DFT results

GGA-PBEsol gives Fe5Co3 [P4/mmm] a resistivity at room temperature with current parallel to a of 2.6 uOhm cm and a c-axis resistivity at room temperature of 2.5 uOhm cm. r²SCAN predicts that Y3Pd4 [R-3, no. 148] has a resistivity at room temperature with current parallel to a of 36 uOhm cm and a c-axis resistivity at room temperature of 31 uOhm cm. r²SCAN gives ScZr2 [Cmcm] a resistivity at room temperature with current parallel to a of 50 uOhm cm, a ρ (I ∥ b) at room temperature of 53 uOhm cm and a c-axis resistivity at room temperature of 56 uOhm cm. PBEsol + spin-orbit coupling predicts that Y2RuIrIn [Imm2, no. 44] has a resistivity at room temperature with current parallel to a of 52 uOhm cm, a ρ (I ∥ b) at room temperature of 48 uOhm cm and a c-axis resistivity at room temperature of 55 uOhm cm. r²SCAN gives Sc2HfAl9 [P4/mmm, no. 123] a resistivity at room temperature with current parallel to a of 9.3 uOhm cm and a c-axis resistivity at room temperature of 9.5 uOhm cm. r²SCAN predicts that Ca2Rh5B4 [Fmmm] has a resistivity at room temperature with current parallel to a of 45 uOhm cm, a ρ (I ∥ b) at room temperature of 45 uOhm cm and a c-axis resistivity at room temperature of 42 uOhm cm. In the lab, Np (Pnma) shows a resistivity of 118 μΩ cm (295 K, residual resistivity subtracted) and a resistivity of 117.65 μΩ cm (α, polycrystal, 295 K). r²SCAN gives orthorhombic neptunium a resistivity at room temperature with current parallel to a of 89 uOhm cm, a ρ (I ∥ b) at room temperature of 76 uOhm cm and a c-axis resistivity at room temperature of 80 uOhm cm. Experiment gives Nb2SnC (P63/mmc) a resistivity of 58 μΩ cm (300 K). r²SCAN gives niobium tin carbide MAX phase a resistivity at room temperature with current parallel to a of 14 uOhm cm and a c-axis resistivity at room temperature of 31 uOhm cm.